First-principles data

Within r²SCAN, YNiRhGe2 (space group I-4m2) is found to have a total magnetic moment per formula unit of 0.00 μB.
Within r²SCAN, Sc₃Ti₂Co₂Pd₁₃ (space group P4/mmm) (remark: the magnetic order is undecided) is found to have a total magnetic moment per formula unit of 3.44 μB.
Within r²SCAN, Cr₄NiGaS₈ (space group F4̄3m) (remark: doubtful: the run may have ended in a false, metastable or unconverged electronic or spin state; other calculations of this phase find no net moment) is found to have a total magnetic moment per formula unit of 13.00 μB.
Within r²SCAN, GdRu₄Sn₆ (space group I4̄2m) is found to have a total magnetic moment per formula unit of 7.13 μB.
Within HSE06, MnFe₃ (space group P4/mmm) (remark: other calculations of this phase find no net moment) is found to have a total magnetic moment per formula unit of 11.63 μB.
Within r²SCAN, CaV3O6 (space group Immm) is found to have a total magnetic moment per formula unit of 2.0 μB.
Within r²SCAN, L10 CoPt (space group P4/mmm) is found to have a total magnetic moment per formula unit of 2.41 μB.
Within r2SCANh, UO2 (space group Fm-3m) (remark: in its own antiferromagnetic order) is found to have a total magnetic moment per formula unit of 0.00 μB.
Within PBEsol, Ti8GaC4 (space group I4/m) is found to have a total magnetic moment per formula unit of 0.00 μB.
Within PBEsol, CsTi3O6 (space group C2/m) (remark: the magnetic order is undecided) is found to have a total magnetic moment per formula unit of 1.0 μB.
Within PBE, Sc₄Rh₇Ge₆ (space group Im3̄m) is found to have a total magnetic moment per formula unit of 0.00 μB.
Within r²SCAN, BaAgO₃ (space group Pm3̄m) is found to have a total magnetic moment per formula unit of 0.00 μB.
Within r2SCAN+rVV10, Hg₃Ga₄Se₉ (space group C2) is found to have a total magnetic moment per formula unit of 0.00 μB.
NiSc₂O₄ (space group P4₁22) was studied in r2SCAN+U, where its total magnetic moment per formula unit equals 0.00 μB.
Fe2S3N (space group Cc) was studied in PBEsol, where its total magnetic moment per formula unit equals 0.49 μB.
Within PBE+U, Rb₂MnO₃ (space group C2/c) is found to have a total magnetic moment per formula unit of 0.00 μB.
HfNb₂ (space group I4/mmm) was studied in r²SCAN, where its total magnetic moment per formula unit equals 0.00 μB.
Within r²SCAN, SrCaSi (space group P6̄2m) is found to have a total magnetic moment per formula unit of 0.00 μB.
Ba₂TaO₃N (space group Cmme) was studied in r²SCAN, where its total magnetic moment per formula unit equals 0.00 μB.
CuInF6 (space group P-31c) was studied in r²SCAN (remark: the magnetic order is undecided), where its total magnetic moment per formula unit equals 0.00 μB.
Fe₂CoNi (space group P4/mmm) was studied in PBE, where its total magnetic moment per formula unit equals 7.66 μB.
Within PBEsol+SOC, CrCo4Ga3 (space group P4/mmm) (remark: other calculations of this phase find no net moment) is found to have a total magnetic moment per formula unit of 3.45 μB.
Within PBEsol, TiCo₂Al (space group P4/mmm) (remark: another spin order may be lower) is found to have a total magnetic moment per formula unit of 0.69 μB.
Within HSE06+D3, TaW₂TcS₈ (space group Cmcm) is found to have a total magnetic moment per formula unit of 0.00 μB.
Nb2Fe3Co (space group P63/mmc) was studied in PBEsol (remark: the magnetic order is undecided), where its total magnetic moment per formula unit equals 0.00 μB.
CaNi₂O₄ (space group Pbcm) was studied in HSE06 (remark: the magnetic order is undecided), where its total magnetic moment per formula unit equals 0.00 μB.
Within r2SCAN+rVV10, AcBiTe (space group P2₁/m) is found to have a total magnetic moment per formula unit of 0.00 μB.
Within r²SCAN, NaBiSnS₄ (space group P2/c) is found to have a total magnetic moment per formula unit of 0.00 μB.
Within r2SCAN+rVV10, V₂SI₂ (space group I4/mmm) is found to have a total magnetic moment per formula unit of 0.00 μB.
Rb₂AuBr₂Cl₂ (space group P1̄) was studied in r2SCAN+rVV10, where its total magnetic moment per formula unit equals 0.00 μB.
Cd₂Zn₂PSe₂Br (space group P222₁) was studied in r2SCANh, where its total magnetic moment per formula unit equals 0.00 μB.
MgIrTaO₆ (space group P4₂nm) was studied in r²SCAN, where its total magnetic moment per formula unit equals 0.00 μB.